| formula | symmetry | functional | remark | result |
|---|---|---|---|---|
| orthorhombic FrKSb3 | Fmmm, orthorhombic | r²SCAN+rVV10 | - | mean Bader charge (Fr) 0.73 e; mean Bader charge (K) 0.78 e; mean Bader charge (Sb) -0.50 e |
| monoclinic Hf2S3 | C2/m, monoclinic | r²SCAN | doubtful: two programs disagree under PBEsol | mean distance to the nearest neighbour 2.507 Å; lattice constant b 10.72 Å |
| Fe5Pt | Cmmm | r²SCAN | - | states at the Fermi level per eV per atom of its element (Fe 3d) 0.41; states at the Fermi level per eV per atom of its element (Pt 5d) 0.17 |
| triclinic Ca2O6TaV | P-1, triclinic | r²SCAN+U | - | electron density of states mass 14 m_e; effective density of conduction states at 300 K 1.3e+21 per cm³; distance to the next conduction band of its spin 0.01 eV; hole mass 3.4 m_e; hole density of states mass 11 m_e; effective density of valence states at 300 K 8.9e+20 per cm³ |